Computed values

[r²SCAN] trigonal K2Bi7 in P-3m1: unit cell volume (Z = 1) = 328.8 Å³
[r²SCAN] SrNb2O6 in P21: unit cell volume (18 atoms) = 248.6 Å³
[MS1] monoclinic B8As3P5 in Cm: unit cell volume = 397.0 Å³, number of formula units Z = 2
[DFT-LDA] hexagonal FeTiAs in P-62m: unit cell volume (9 atoms) = 121.8 Å³
[r²SCAN] monoclinic FrRbK2Cl4 in P2/m: unit cell volume = 286.4 Å³, number of atoms in the cell = 8, volume per atom = 35.80 Å³
[GGA-PBEsol] monoclinic Sn2GeSi2C in Cm: unit cell volume (Z = 2) = 245.7 Å³
[PET-OMat-S (machine-learned potential)] rhombohedral TiNi4 in R-3m: unit cell volume (hexagonal axes, Z = 3) = 176.7 Å³
[r²SCAN] orthorhombic Ni2CuAl3 in Cmmm: unit cell volume = 289.9 Å³, number of formula units Z = 4